compound	space group	method	remark	result
anatase HfO2	I41/amd	r²SCAN+U	-	volume of the conventional unit cell (12 atoms) 168.1 Å³
BaBe2N2 (barium beryllium nitride)	I4/mcm	r2SCAN meta-GGA	-	unit cell volume (Z = 4) 268.8 Å³; volume per atom 13.44 Å³
Y6Mg23Te	Fm-3m	r2SCAN meta-GGA	-	cell volume V (120 atoms) 2948 Å³; volume per atom 24.57 Å³
ZnPbBiSb (zinc lead bismuth antimonide)	Cc	r2SCAN meta-GGA	-	unit cell volume (Z = 4) 551.4 Å³; volume per atom 34.46 Å³
ZrAg2Ca2Se4S	Cm	MS0	-	cell volume V 472.7 Å³; number of formula units Z 2; volume per atom 23.64 Å³
LiCrAsI	P3m1	revPBE	-	conventional cell volume (Z = 1) 91.91 Å³; volume per atom 22.98 Å³
BaAgZnGa2 intermetallic	I-4m2	rMS-RPBEl	-	volume of the conventional unit cell 229.8 Å³; number of formula units Z 2; volume per atom 22.98 Å³
Ni5PdCu2	I4/mmm	HSE06 hybrid DFT	doubtful	cell volume V (16 atoms) 195.2 Å³
NdRu3B2 (neodymium ruthenium boride)	P6/mmm	r2SCAN meta-GGA	-	unit cell volume (Z = 1) 80.46 Å³; volume per atom 13.41 Å³
normal spinel SnMg2O4	-	PET-OMAD-S (machine-learned potential)	-	unit-cell volume (Z = 8) 632.7 Å³
Ti2AlC MAX phase	P63/mmc	r2SCAN meta-GGA	-	cell volume V 110.9 Å³; number of formula units Z 2
Li11MgNi4Ag2 intermetallic	Cm	r2SCAN meta-GGA	-	cell volume V 502.9 Å³; number of formula units Z 2
RePt intermetallic	R-3m	r2SCAN meta-GGA	-	unit cell volume (hexagonal axes) 88.86 Å³; number of formula units Z 3
Li2Sn3 intermetallic	P4/mmm	r2SCAN meta-GGA	-	cell volume V (5 atoms) 110.2 Å³
Ba2Cu3S5 (barium copper sulfide)	Cmmm	MACE-MPA-0 (machine-learned potential)	-	volume of the unit cell (20 atoms) 487.4 Å³; volume per atom 24.37 Å³
In2Ga3AlSb6 (indium gallium aluminum antimonide)	P3m1	DFT (PBEsol)	-	conventional cell volume 368.8 Å³; number of atoms in the cell 12; volume per atom 30.73 Å³
ordered LaP0.25Sb0.25As0.5	Cmmm	DFT (PBEsol)	-	conventional cell volume 467.5 Å³; number of atoms in the cell 16; volume per atom 29.22 Å³
Ba2RuO6 (barium ruthenium oxide)	P-3m1	r2SCAN meta-GGA	-	unit-cell volume (9 atoms) 126.5 Å³
NbHS2	P63/mmc	r²SCAN+rVV10	-	unit cell volume (Z = 2) 121.9 Å³
MgAu4Al3 intermetallic	I4/mmm	r2SCAN meta-GGA	-	unit cell volume 261.8 Å³; number of formula units Z 2; volume per atom 16.36 Å³
InTa3B8 (indium tantalum boride)	P6/mmm	r2SCAN meta-GGA	-	conventional cell volume (12 atoms) 126.8 Å³
Nb36O37	Cmmm	r2SCAN meta-GGA	-	conventional cell volume 1812 Å³; number of atoms in the cell 146
TiOF2	P-6m2	r2SCAN meta-GGA	-	volume of the conventional unit cell 181.7 Å³; number of formula units Z 3
ordered Zn0.75Hg0.25Se0.5S0.25Te0.25	Pm	PET-OMat-S (machine-learned potential)	-	unit cell volume 206.8 Å³; number of atoms in the cell 8; volume per atom 25.85 Å³